We ran DFT-HSE06 on Mo2N (R-3m) and found that its heat of formation is -0.2 eV/atom. Experimentally, Mo2N (phase not stated) has a formation enthalpy of -19.5 kcal/mol (298.15 K, combustion calorimetry).
When AgAuI₂Cl₂ (C2/c, monoclinic) is calculated with r2SCAN+rVV10, the electron occupation of the 4d subshell per silver atom is 9.9, the VBM-referenced center of mass of the occupied Ag 4d partial DOS is -2.23 eV, the electron occupation of the 5d subshell per gold atom is 9.2, the VBM-referenced center of mass of the occupied Au 5d partial DOS is -4.22 eV, the electron occupation of the 5p subshell per iodine atom is 5.2 and the VBM-referenced center of mass of the occupied I 5p partial DOS is -1.98 eV.
We ran rVV10 on BaBi₂Se₄ (R3̄m, rhombohedral) and found that its volume per atom is 32 A^3/atom.
We ran PBEsol+DMFT on LiMnAsO (Pmma) and found that its largest persistent d-electron local moment in the paramagnet is 3.316 μB and its max. instantaneous d moment is 3.529 μB.
We ran DFT-r2SCAN on LaCoGa (P2₁/c, monoclinic) and found that its interband contribution to ε2 at 0.5 eV is 54, its interband contribution to ε2 at 0.75 eV is 32, its interband contribution to ε2 at 1 eV is 25, its interband contribution to ε2 at 1.25 eV is 21, its interband contribution to ε2 at 1.5 eV is 22 and its interband contribution to ε2 at 2 eV is 22.
We ran DFT-HSE06 on C₆H₁₂CuN₆O₁₀ (P1̄, triclinic) and found that its maximum absolute local magnetic moment on Cu (atomic-sphere integration) is 0.78 μB.
When MnS2 (P-3m1) is calculated with r2SCAN+rVV10 shifted to the HSE06 gap, the calculated energy difference ΔE (absorption onset minus band gap) is 0.31 eV, the lowest photon energy with direct absorption coefficient α_dir ≥ 10 μm⁻¹ is 1.43 eV, the 589 nm absorption coefficient due to k-conserving transitions is 29 per μm and the theoretical maximum power conversion efficiency of a 0.5 μm thick solar cell from direct absorption is 21.1 %.
When SrCu2F8 (I422) is calculated with DFT-r2SCAN, the hole effective mass in the ab plane is 5.9 m0.
We ran r2SCAN with hybrid band edges on the SnₓZr₁₋ₓO₂ (x = 0.8)/4H-SiC insulator-semiconductor interface (remark: a learned potential made the glass) and found that its valence-band offset ΔEv (barrier for holes) is 2.026 eV.
We ran DFT-HSE06 on sodium hydrogen sulfate (NaHSO₄) (P2₁/c, monoclinic) and found that its ε∞ is 2.14, its index of refraction is 1.46, its birefringence is 0.031, its optical reflectivity at photon energies below Eg is 0.035 and its optical polarizability is 5.42 Å³ per formula unit. When NaHSO4 (triclinic, P-1) is measured, the refractive index is 1.459 (at 589 nm, single value).
When Sr₂Pd₁₂Cu₅ (R3̄m, rhombohedral) is calculated with DFT-r2SCAN, the density of states at the Fermi level is 0.65 per eV per atom.
We ran DD-RSH-CAM+SOC on Ba₃P₂O₂Se₆ (P3̄m1, trigonal) (+1.5% biaxial strain in the (0001) plane) and found that its calculated minimum direct energy gap is 2.662 eV.
We ran DFT-r2SCAN on ZrZnSb₂ (P4/mmm, tetragonal) and found that its L* value is 83, its CIELAB red-green coordinate a* is -3, its CIELAB b* is 7 and its chroma C* is 8.
When CsIBr (C2/m) (C2/m order with 50% unlike pairs) is calculated with DFT-r2SCAN, the total energy minus that of the Cm configuration in which 100% of pairs are unlike is -50.49 meV per atom.
We ran PBEsol + spin-orbit coupling on Pt₄Si (P4/nmm, tetragonal) and found that its plasma frequency along the a axis is 5.2 eV and its c-axis plasma frequency is 3.5 eV.
When Ag₂Cd₂I₅Cl (Cm, monoclinic) is calculated with DFT-PBEsol, the conduction-band effective mass is 0.23 m0.
We ran r2SCAN+U+rVV10 on ZnMo₃F₂₀ (P1̄, triclinic) and found that its heat of formation is -2.5 eV/atom.
When calcium silicon nitride (CaSiN₂) (Pbca, orthorhombic) is calculated with r2SCAN+rVV10, the energy gain upon hole self-trapping is 0.23 eV and the self-trapped hole level depth is 0.74 eV.
We ran DFT-HSE06 on AlCrWO₆ (P3̄1c, trigonal) and found that its maximum absolute local magnetic moment on Cr (atomic-sphere integration) is 2.51 μB.
We ran DFT-PBEsol on Ti2NP (R3m) and found that its lowest optical phonon frequency at Γ (imaginary shown as negative) is 264.5 cm-1.
When Ga4AlAsP4 (Imm2) (+6.75% shear strain between [100] and [010]) is calculated with SCAN+rVV10, the calculated bandgap is 1.3 eV.
When YMg₂Pt₄Al (R3̄m, rhombohedral) is calculated with DFT-r2SCAN, the heat of formation is -1.0 eV/atom.
When a missing beryllium atom in Ag₂BeGeSe₄ (I4̄, tetragonal) is calculated with r2SCAN with HSE06 band edges (remark: further charges may be stable), the N_unpaired (q = 0) is 2, the N_unpaired (q = -1) is 1 and the N_unpaired (q = -2) is 0.00.
We ran r2SCAN with HSE06 band edges on a substitutional phosphorus impurity at the silicon site in Ca₂ThSi₈O₂₀ (I422, tetragonal) (in the growth that favours it most) and found that its formation energy for EF in the middle of the band gap is 0.74 eV.
When PrPd₂Si₂ (I4/mmm, tetragonal) is calculated with DFT-r2SCAN, the shear modulus G is 62.4 GPa, the Young's modulus (Y) is 162 GPa, the Poisson coefficient is 0.30, the density ρ is 7.61 g/cm³, the bulk modulus is 133 GPa and the universal elastic anisotropy index is 0.25.
We ran r2SCAN with HSE06 band edges on a substitutional magnesium impurity at the scandium site in Sc₂SeS₂ (Immm, orthorhombic) (remark: further charges may be stable) and found that its N_unpaired (q = 0) is 1 and its N_unpaired (q = -1) is 0.00.
We ran DFT-r2SCAN on the (1 1 0) surface of zirconium diantimonide (ZrSb₂) (Pnnm, orthorhombic) (outermost layer Sb, subsurface Sb and Zr) and found that its E_vac − EF is 4.1 eV.
When the Fm3̄m GeTe(110)/P3₂21 SiO₂(011̄1) interface is calculated with r2SCAN+rVV10 with HSE06 band edges, the valence band offset ΔEv (positive if lower in SiO₂) is 4.34 eV and the conduction band offset ΔEc (positive if lower in SiO₂) is -3.25 eV.
When Tm₇TiTa₈C₁₆ (P1̄, triclinic) is calculated with DFT-r2SCAN, the heat of formation is -0.7 eV/atom.
We ran DFT-r2SCAN on LaPtAgAl₂ (P4/nmm, tetragonal) and found that its superconducting transition temperature for μ* = 0.10 is 2.1 K and its superconducting transition temperature for μ* = 0.16 is 0.82 K.
When the (1 1 0) surface of ordered In₀.₅Ga₀.₅N (I4̄2d, tetragonal) is calculated with r2SCAN+rVV10, the surface χ (semilocal DFT) is 4.90 eV and the surface semilocal IP is 5.67 eV.
We ran DFT-HSE06 on CoNi₂GeH (P4/mmm, tetragonal) and found that its calculated bandgap is 0.0 eV.